Calculated properties

crystal; space group; system; functional; result
MoFe; R-3m, No. 166; double counting: fixed, bands: r2scan, kelvin: 600; r2SCAN+DMFT at 600 K with a fixed double counting, paramagnetic; "energy gap from paramagnetic DMFT 0.0 eV; maximum persistent local magnetic moment along one axis in the paramagnetic state (DMFT) 0.84 μB; maximum root-mean-square z component of the instantaneous local moment in DMFT 2.01 μB"
LiMgSc3V2N6; R3m, No. 160; double counting: fixed, bands: r2scan, kelvin: 600; r2SCAN+DMFT at 600 K with a fixed double counting, paramagnetic; "energy gap from paramagnetic DMFT 0.0 eV; maximum persistent local magnetic moment along one axis in the paramagnetic state (DMFT) 1.08 μB; maximum root-mean-square z component of the instantaneous local moment in DMFT 2.00 μB"
Y6MnTe2; P-62m; double counting: fixed, bands: r2scan, kelvin: 600; r2SCAN+DMFT at 600 K with a fixed double counting, paramagnetic; "energy gap from paramagnetic DMFT 0.0 eV; effective mass enhancement from dynamical mean-field theory 1.42; electronic specific heat coefficient γ per formula unit from dynamical mean-field theory 31.9 mJ/(mol K²); long-time μ_loc (DMFT) 1.57 μB; DMFT instantaneous local magnetic moment 2.61 μB"
Rh4SnV3O16; Pmm2, No. 25; double counting: following, bands: pbesol, kelvin: 600; PBEsol+DMFT at 600 K, paramagnetic; "energy gap from paramagnetic DMFT 0.6 eV; maximum persistent local magnetic moment along one axis in the paramagnetic state (DMFT) 0.75 μB; maximum root-mean-square z component of the instantaneous local moment in DMFT 1.41 μB"
CsV3Se3; P21/m; double counting: fixed, kelvin: 600; r2SCAN+DMFT at 600 K with a fixed double counting, paramagnetic; energy gap from paramagnetic DMFT 0.0 eV
Nb5Fe3; Im-3m; double counting: fixed, bands: pbesol, kelvin: 600; PBEsol+DMFT at 600 K with a fixed double counting, paramagnetic; "energy gap from paramagnetic DMFT 0.0 eV; effective mass enhancement from dynamical mean-field theory 1.85; electronic specific heat coefficient γ per formula unit from dynamical mean-field theory 40.3 mJ/(mol K²); maximum persistent local magnetic moment along one axis in the paramagnetic state (DMFT) 0.69 μB; maximum root-mean-square z component of the instantaneous local moment in DMFT 1.86 μB"
KBa7Ni8O24; P-6m2; double counting: following, bands: r2scan, kelvin: 600; r2SCAN+DMFT at 600 K, paramagnetic; "energy gap from paramagnetic DMFT 0.0 eV; effective mass enhancement from dynamical mean-field theory 1.03; electronic specific heat coefficient γ per formula unit from dynamical mean-field theory 76.7 mJ/(mol K²); maximum persistent local magnetic moment along one axis in the paramagnetic state (DMFT) 0.05 μB; maximum root-mean-square z component of the instantaneous local moment in DMFT 1.17 μB"
Ti2GaN MAX phase; -; -; r2SCAN+DMFT at 600 K with a fixed double counting, paramagnetic; "energy gap from paramagnetic DMFT 0.0 eV; effective mass enhancement from dynamical mean-field theory 1.16; electronic specific heat coefficient γ per formula unit from dynamical mean-field theory 4.7 mJ/(mol K²); maximum root-mean-square z component of the instantaneous local moment in DMFT 1.53 μB; maximum persistent local magnetic moment along one axis in the paramagnetic state (DMFT) 0.07 μB"